Calculated properties

| Compound | Symmetry | Functional | Remark | Total magnetic moment [μB per formula unit] |
|---|---|---|---|---|
| LiCoPO4 | Cc | hybrid DFT (HSE06) | - | 0.00 |
| NiInF6 | #2 | DFT (r2SCAN) | - | 1.00 |
| Y17Zr6VO36 | #1 | DFT (r2SCAN) | the magnetic order is undecided | 2.00 |
| Rb4NiCr2O6 | C2/m | PBE+U | - | 0.00 |
| VAsBr | #156 | DFT-LDA | - | 0.00 |
| half-Heusler MgAuSn | - | DFT (r2SCAN) | - | 0.00 |
| Sn2FeNbO6 | #123 | DFT (PBEsol) | another spin order may be lower | 3.08 |
| HoMoBS | #186 | DFT (PBE) | 4f moments left out | 0.00 |
| Y3CTe | #221 | r2SCAN+rVV10 | - | 0.00 |
| Pd6CoAl2 | #69 | DFT-LDA | not the ground state | 2.06 |
| Au2GaSi2 | Pmm2 | DFT (r2SCAN) | - | 0.00 |
| FeAlF5 | #71 | r2SCAN+U | - | 0.00 |
| Ru2VO7 | #131 | r2SCAN+rVV10 | - | 0.00 |
| AgInTe2 chalcopyrite | - | HSEsol | - | 0.00 |
| FeNi2B3 | C2/m | DFT (PBE) | another spin order may be lower | 0.69 |
| Ba2Pt5Cu5 | #47 | DFT (r2SCAN) | - | 0.00 |
| MgV6P4 | #187 | DFT (r2SCAN) | - | 1.6 |
| Cd3Zr2O7 | #36 | DFT (r2SCAN) | - | 0.00 |
| Cu2GaSe3 | #9 | hybrid DFT (HSE06) | - | 0.00 |
| V3GaH3 | #223 | DFT (r2SCAN) | - | 0.00 |
| HfMo2O8 | R-3 | DFT (r2SCAN) | - | 0.00 |
| NaV11O17 | #8 | PBE+U | another spin order may be lower | 2.00 |
| Mn3Co4Ge | #166 | DFT (r2SCAN) | - | 13.01 |
| FePd2Ni3 | #99 | DFT-LDA | another spin order may be lower | 5.14 |